Simulation summary

According to r2SCAN, Sc2Zn3Ga in Fmmm has a Sc 3d orbital occupancy per atom of 2.1, a centre of gravity of the occupied Sc 3d states with respect to the Fermi energy of -1.69 eV, a Zn 3d orbital occupancy per atom of 9.9, a centre of gravity of the occupied Zn 3d states with respect to the Fermi energy of -7.41 eV, a Ga 4s orbital occupancy per atom of 1.4 and a centre of gravity of the occupied Ga 4s states with respect to the Fermi energy of -6.76 eV.

According to r2SCAN, La2AgAl4Ge3 in P-4m2 has a La 5d orbital occupancy per atom of 2.3, a centre of gravity of the occupied La 5d states with respect to the Fermi energy of -2.53 eV, a La 4f orbital occupancy per atom of 0.2, a centre of gravity of the occupied La 4f states with respect to the Fermi energy of -1.56 eV, an Ag 4d orbital occupancy per atom of 9.7 and a centre of gravity of the occupied Ag 4d states with respect to the Fermi energy of -5.91 eV.